Calculated properties

Cu2 Sb2 Th1 (P-3m1), +2.25% biaxial strain in the (0001) plane / r²SCAN / strain perpendicular to the (0001) plane -1.548 %
lanthanum indate (P6_3/mmc), +1.2% biaxial strain in the (0001) plane / HSE / strain perpendicular to the (0001) plane -1.303 %
CsNaSeF6 (P312), -1% biaxial strain in the (0001) plane / r²SCAN / strain perpendicular to the (0001) plane 1.027 %